crystal, space group, functional, unit cell volume (hexagonal axes) [Å³], number of formula units Z, volume per atom [Å³]
In3Al5Pt6Si, "R3, rhombohedral", r2SCAN, 773.7, 3, 17.19